| Crystal | Symmetry | Method | Remark | Result |
|---|---|---|---|---|
| monoclinic Ni$_{3}$Zn$_{7}$ | #12 | r2SCAN | - | unscreened Drude plasma energy 6.65 eV; minimum Drude plasma frequency over polarization directions 6.07 eV; lowest plasmon energy 13.70 eV; plasmonic figure of merit −ε′/ε″ at 633 nm 0.20; solar energy absorption of an opaque layer 34 %; luminous transmittance T$_{lum}$ for a 10 nm thin film 34 % |
| triclinic ordered Ba$_{0.75}$Sr$_{0.25}$MoO$_{4}$ | #1 | r2SCAN | signs depend on the cell's orientation | electro-optical coefficient r43 0.13 pm/V; electro-optical coefficient r51 -0.10 pm/V; electro-optical coefficient r63 -0.09 pm/V; electro-optical coefficient r32 0.09 pm/V; electro-optical coefficient r13 -0.08 pm/V; electro-optical coefficient r31 -0.06 pm/V |